{"formula": "tetragonal Pd2ZrSi2", "sg": "I4/mmm", "xc": "PET-OMat-S (machine-learned potential)", "cell volume V (10 atoms) [Å³]": 159.7}